First-principles data

r2SCAN+rVV10 gives SrSe3 (Aea2) a formation energy from the elements of -1.14 eV/atom.

DFT-r2SCAN predicts that PaPtBe (P63/mmc) has a spin contribution to the total magnetic moment with SOC of 0.00 μB per formula unit.

DFT-r2SCAN predicts that the (0001) ilmenite-type MgGeO$_3$ surface (R$\bar{3}$) (terminated by Mg over 3 O) has an E$_{CBM}$ − E$_{SS}$ (lowest unoccupied surface state) of 0.12 eV and a direction-averaged surface stress (tensile positive) of -2.0 N/m.

DFT-HSE06 predicts that C$_8$H$_4$O$_4$Sn (C2) has a calculated band-gap energy of 3.42 eV.